Simulation summary

According to r2SCAN, SrPdAgSb2 (space group P4/nmm) has an energy above the ground-state hull of 6 meV atom⁻¹, an E_coh of 3.46 eV/atom, a Fermi-level density of states of 0.33 per eV per atom, a Sommerfeld parameter γ from the bare DOS at EF of 3.85 mJ/(mol K²), a calculated density of 7.35 g cm⁻³ and an energy of formation including the spin-orbit interaction of -0.691 eV/atom. At the r2SCAN level, Ca2NiAuN (space group P4/mmm) shows an energy above the ground-state hull of 23 meV atom⁻¹, an E_coh of 4.18 eV/atom, a Fermi-level density of states of 0.39 per eV per atom, a Sommerfeld parameter γ from the bare DOS at EF of 4.60 mJ/(mol K²) and a calculated density of 6.50 g cm⁻³. According to r2SCAN, Na3PtH4 (space group Cmcm) has an energy above the ground-state hull of 5 meV atom⁻¹, an E_coh of 2.67 eV/atom, a Fermi-level density of states of 0.10 per eV per atom, a Sommerfeld parameter γ from the bare DOS at EF of 1.92 mJ/(mol K²), a calculated density of 3.93 g cm⁻³ and an energy of formation including the spin-orbit interaction of -0.383 eV/atom. At the r2SCAN level, ordered BaAu3Sn0.5Si0.5 (space group R-3m) shows an energy above the ground-state hull of 60 meV atom⁻¹, an E_coh of 3.80 eV/atom, a Fermi-level density of states of 0.36 per eV per atom, a Sommerfeld parameter γ from the bare DOS at EF of 4.25 mJ/(mol K²), a calculated density of 10.61 g cm⁻³ and an energy of formation including the spin-orbit interaction of -0.544 eV/atom. According to r2SCAN, MnPd6Ga3 (space group P2_1/m) has an energy above the ground-state hull of 54 meV atom⁻¹, an E_coh of 4.21 eV/atom, a Fermi-level density of states of 0.32 per eV per atom, a Sommerfeld parameter γ from the bare DOS at EF of 7.5 mJ/(mol K²) and a calculated density of 10.19 g cm⁻³. According to r2SCAN, NiSi3P2 (space group P1) has an energy above the ground-state hull of 53 meV atom⁻¹, an E_coh of 4.47 eV/atom, a Fermi-level density of states of 0.03 per eV per atom, a Sommerfeld parameter γ from the bare DOS at EF of 0.48 mJ/(mol K²) and a calculated density of 3.62 g cm⁻³. At the r2SCAN level, Ni2Sb (space group P4/nmm) shows an energy above the ground-state hull of 45 meV atom⁻¹, an E_coh of 4.07 eV/atom, a Fermi-level density of states of 0.68 per eV per atom, a Sommerfeld parameter γ from the bare DOS at EF of 4.83 mJ/(mol K²), a calculated density of 9.26 g cm⁻³ and an energy of formation including the spin-orbit interaction of -0.121 eV/atom. At the r2SCAN level, CoIr (space group Pmmn) shows an energy above the ground-state hull of 59 meV atom⁻¹, an E_coh of 5.87 eV/atom, a Fermi-level density of states of 1.07 per eV per atom, a Sommerfeld parameter γ from the bare DOS at EF of 5.04 mJ/(mol K²), a calculated density of 16.42 g cm⁻³ and an energy of formation including the spin-orbit interaction of 0.051 eV/atom. At the r2SCAN level, LaYAuZn (space group F-43m) shows an energy above the ground-state hull of 69 meV atom⁻¹, an E_coh of 3.81 eV/atom, a Fermi-level density of states of 0.60 per eV per atom, a Sommerfeld parameter γ from the bare DOS at EF of 5.68 mJ/(mol K²), a calculated density of 8.16 g cm⁻³ and an energy of formation including the spin-orbit interaction of -0.590 eV/atom. According to r2SCAN, Mg8Pt2Au (space group C2/m) has an energy above the ground-state hull of 24 meV atom⁻¹, an E_coh of 3.15 eV/atom, a Fermi-level density of states of 0.34 per eV per atom, a Sommerfeld parameter γ from the bare DOS at EF of 8.8 mJ/(mol K²), a calculated density of 6.24 g cm⁻³ and an energy of formation including the spin-orbit interaction of -0.558 eV/atom. At the r2SCAN level, Ti5TaNb2 (space group Cm) shows an energy above the ground-state hull of 92 meV atom⁻¹, an E_coh of 5.44 eV/atom, a Fermi-level density of states of 1.21 per eV per atom, a Sommerfeld parameter γ from the bare DOS at EF of 22.88 mJ/(mol K²), a calculated density of 7.19 g cm⁻³ and an energy of formation including the spin-orbit interaction of 0.088 eV/atom. At the r2SCAN+U level, RbPuIrO6 (space group C2/m) shows an energy above the ground-state hull of 78 meV atom⁻¹, a Fermi-level density of states of 0.12 per eV per atom, a Sommerfeld parameter γ from the bare DOS at EF of 2.52 mJ/(mol K²), a calculated density of 6.83 g cm⁻³ and a DOS(EF) (with SOC) of 0.12 per eV per atom. At the r2SCAN level, MgPd12In3 (space group P4/mmm) shows an energy above the ground-state hull of 28 meV atom⁻¹, an E_coh of 4.10 eV/atom, a Fermi-level density of states of 0.78 per eV per atom, a Sommerfeld parameter γ from the bare DOS at EF of 29.6 mJ/(mol K²) and a calculated density of 10.82 g cm⁻³. At the r2SCAN level, TiRuP (space group Pnma) shows an energy above the ground-state hull of 0.0 meV atom⁻¹, an E_coh of 5.90 eV/atom, a Fermi-level density of states of 0.72 per eV per atom, a Sommerfeld parameter γ from the bare DOS at EF of 5.10 mJ/(mol K²) and a calculated density of 7.28 g cm⁻³. At the r2SCAN level, YSc12Zr5 (space group C2/m) shows an energy above the ground-state hull of 66 meV atom⁻¹, an E_coh of 4.43 eV/atom, a Fermi-level density of states of 1.07 per eV per atom, a Sommerfeld parameter γ from the bare DOS at EF of 45.5 mJ/(mol K²) and a calculated density of 4.02 g cm⁻³. At the r2SCAN level, SrPd5Sn3 (space group Cmcm) shows an energy above the ground-state hull of 40 meV atom⁻¹, an E_coh of 4.17 eV/atom, a Fermi-level density of states of 0.44 per eV per atom, a Sommerfeld parameter γ from the bare DOS at EF of 9.36 mJ/(mol K²), a calculated density of 8.49 g cm⁻³ and an energy of formation including the spin-orbit interaction of -0.603 eV/atom.